Simulation summary

According to HSE06, BiTlO4 [#65] (remark: doubtful: a reported test of magnetic order or of stability may not show what is said of it) has a calculated energy gap of 0.00 eV. At the r2SCAN level, Zn3Cu2Pd [#123] shows a CIE L* of 89, a CIELAB a* (+ red, − green) of 4, a b* coordinate in CIELAB colour space of 19 and a C* of 20. At the r2SCAN level, Au2Ag3Pd3 [#71] shows an electronic density of states N(EF) with SO coupling of 0.27 per eV per atom. At the r2SCAN+SOC level, 12R-Mn3CeBa4O12 shows an anisotropy constant K of -0.17 MJ/m³ and an E_MAE of -0.097 meV per magnetic atom. According to HSE06, Pt3Pd3Hf2 [#69] has a Γ-point frequency of the computational cell's topmost phonon branch of 215.4 cm^-1 and an alloy formation enthalpy from the Pm-3m parent compounds HfPd3 and HfPt3 of -23.73 meV per atom. According to r2SCAN shifted to the HSE06 gap, Mg7CaSi8O24 [#1] has an E_onset (direct absorption, α = 1/μm) of 7.02 eV, a calculated E_onset − Eg of 0.30 eV, an E_onset (direct absorption, α = 10/μm) of 8.18 eV, a direct absorption coefficient at 589 nm of 0.00 per μm and an ideal solar cell efficiency for a 0.5 μm thick absorber with direct absorption only of 0.0 %. At the r2SCAN level, Ni12GeB5 [#71] shows an optical absorption per unit volume of a small spherical particle in water between 400 and 700 nm of 19 μm²/μm³ and an optical absorption per unit volume of a small spherical particle in water between 700 and 1350 nm of 4.6 μm²/μm³. At the r2SCAN level, Ta2CN [#123] shows a bulk modulus K of 347 GPa. At the r2SCAN with HSE06 band edges level, a native In interstitial in In3YS6 [#11] (in the growth limit that most favours this defect) (remark: further charges may be stable) shows a defect formation energy at the valence band maximum (q = +3) of -2.67 eV, a defect formation energy at the valence band maximum (q = +2) of -1.22 eV, a defect formation energy at the valence band maximum (q = +1) of 0.26 eV and a defect formation energy at the valence band maximum (q = 0) of 2.23 eV. According to r2SCAN, delafossite LaCuO2 [R-3m] (temperature: 300) has a c-axis lattice thermal conductivity at 300 K from the Boltzmann transport equation with r2SCAN of 20.03 W/(m·K). At the r2SCAN level, Fe3V [#225] shows a real part ε1 of the complex permittivity for 633 nm light of 11 and an imaginary dielectric function ε2(633 nm) of 21. According to r2SCAN+rVV10, SnPb2S4 [#65] has an average electron effective mass of 0.47 mₑ. At the HSE12s level, the neutral Hf vacancy in Co4HfSc [#216] (cell size N_atoms = 24) shows a density of states within about 0.4 eV of the Fermi energy of 0.405 states/eV per atom, a spin polarisation in the vicinity of the Fermi level of 5.17 %, a net spin magnetisation per cell of 23.46 μ_B and a maximum site-projected spin moment of 2.229 μ_B. According to r2SCAN, Ga2ZnTi6 [#12] has a real part ε1 of the complex permittivity for 633 nm light of 4.2 and an imaginary dielectric function ε2(633 nm) of 25. According to SevenNet-l3i5 (machine-learned potential), Ba4CoCuAg2N2 [I4/mmm] has a stiffness matrix element C44 of 14.18 GPa, a νH of 0.290, an aggregate compressional wave velocity VP of 3.377 km/s, a transverse wave speed cT in a polycrystalline solid of 1.836 km/s and a Debye temperature (elastic) of 206.0 K. According to r2SCAN, Eu4Ge3Si [#25] has an electronic density of states at the Fermi level N(EF) of 0.79 per eV per atom. At the r2SCAN level, HfSnO4 [Cmmm] (at 600 K) shows a lattice heat conductivity of 15 W/(m·K), a monoisotopic lattice thermal conductivity of 15 W/(m·K), a κL at 100 nm grain size of 10 W/(m·K), a thermal diffusivity of the lattice of 4.7 mm²/s, a heat capacity at constant volume (Cv) of 3.10 MJ/(m³ K) and a heat-capacity-weighted mean anharmonic linewidth relative to frequency (%) of 2.5. According to r2SCAN, Ir-193 Mossbauer data on Ir2Zr4N [#227] has an Ir Mössbauer isomer shift with respect to iridium metal of 1.76 mm/s. At the WC level, ZrAuCu2 [Pmm2] shows a volume per atom of 15.5 A^3/atom. According to r2SCAN+SOC, valence-band holes in lanthanum metaphosphate (LaP3O9) [#20] has a peak relaxation-time-normalized power factor at 300 K of 15 ×10¹⁰ W/(m K² s), a peak relaxation-time-normalized power factor at 600 K of 19 ×10¹⁰ W/(m K² s) and a peak relaxation-time-normalized power factor at 900 K of 18 ×10¹⁰ W/(m K² s). At the r2SCAN+rVV10 with HSE06 band edges level, Zr(10-11) (P6_3/mmc)/HfSiO4(100) (I4_1/amd) (remark: this method failed a lab check: a barrier's change between two metals on one substrate) shows an n-type Schottky barrier height of 1.84 eV and a p-type Schottky barrier height of 5.45 eV. At the r2SCAN+rVV10 level, HfIr3(100) (Pm-3m) on a Ni(100) (Fm-3m) substrate shows a work per unit area to separate the interface into two free surfaces of 5.17 J m-2, a shortest interatomic distance across the interface of 2.43 angstrom and a V_CPD of 0.09 eV. According to r2SCAN, Ni6Y3Si2 [#229] has a C11 of 205 GPa, a C12 of 91.0 GPa and a C44 of 86.5 GPa. According to r2SCAN+rVV10, Ba10Sb4O3 [#139] has an interband contribution to ε2 at 3 eV of 7.7 and an interband contribution to ε2 at 5 eV of 5.8. At the HSE06 level, AlTa [#63] shows a wavenumber of the lowest-lying optical phonon at the Brillouin zone centre (negative if imaginary) of 58.77 cm^-1. At the r2SCAN level, Ba2MgB2O6 [#166] shows a C11 of 230 GPa, a C12 of 111 GPa, a C13 of 46.1 GPa, a C33 of 111 GPa, a C44 of 14.0 GPa and a C14 of 20.8 GPa. According to derived from displacements and Berry phases for the dielectric response (r2SCAN+U), GaFeBi2O6 [#146] has an average frequency of the IR-active modes of 137 cm^-1. At the r2SCAN level, YHo5N6 [#12] shows a mean Bader basin volume V_Bader of Ho of 13.6 Å3, a mean Bader basin volume V_Bader of Y of 12.8 Å3 and a mean Bader basin volume V_Bader of N of 15.3 Å3. At the r2SCAN+rVV10 level, ThTl2I4Br2 [#12] shows a hull distance of 41 meV per atom, a cohesive energy per atom of 3.43 eV per atom, a crystallographic density Dx of 5.93 g cm⁻³ and an E_form (SOC) of -1.185 eV per atom. At the r2SCAN with HSE06 band edges level, F on the O site in CaSr2O3 [#164] (2d site at (1/3, 2/3, 0.85), at the chemical potential limit minimizing the defect formation energy) shows a defect formation energy E^f for a mid-gap Fermi level of -1.07 eV. According to r2SCAN+rVV10 with HSE06 band edges, Cr on the Ti site in TiBa2S4 [#11] has a charge-state transition level (+2/+1) referenced to the VBM of 0.30 eV, a charge-state transition level (+2/+1) under the CBM of 3.00 eV, a charge-state transition level (+1/0) referenced to the VBM of 0.85 eV, a donor ionization energy (+1/0) of 2.45 eV, an acceptor ionization energy (0/−1) of 2.32 eV and a charge-state transition level (0/−1) under the CBM of 0.98 eV. At the r2SCAN level, a-Zr-Cu (46 at.% Cu, balance Zr) (remark: a learned potential made the glass; this method failed its lab check) shows a total thermal conductivity at 300 K of 5.03 W/(m·K), an electronic part of the thermal conductivity (κel) at 300 K of 4.39 W/(m·K) and a vibrational contribution to the thermal conductivity at 300 K of 0.64 W/(m·K).